First-principles data

Crystal; Space group; System; Functional; Cathodic limit vs. Ca [V]; Q_red (first step, Ca uptake) [mAh/g]; Oxidation potential vs. Ca metal [V]; Theoretical Ca capacity of the first oxidation plateau [mAh/g]
CaZrBi intermetallic; P4/nmm, #129; metal: Ca; r2SCAN; 0.48; 24; 0.49; 26